DFT results

Crystal	Symmetry	Case	Method	Remark	Formation enthalpy [eV/atom]
ZrTiMn3Ni	R3, no. 146	-	DFT-r2SCAN	-	-0.19
TbScGe	I4/mmm, no. 139	-	DFT-r2SCAN	-	-0.85
Cs4PbNp3O12	Im-3m, no. 229	-	r2SCAN+U	-	-2.57
Au5InGe	P4/mmm, no. 123	-	mBEEF	doubtful: it includes the strain energy of another functional's geometry	-0.09
Rb3Ba2PuO6	C2/m	-	DFT-r2SCAN	-	-2.48
Ag2BiSb	Pma2	2 + 2 superlattice	DFT-r2SCAN	-	0.11
GdMg2	Fd-3m, no. 227	-	DFT-r2SCAN	-	-0.11
Zn5HgSSe5	R3	-	DFT-r2SCAN	-	-0.74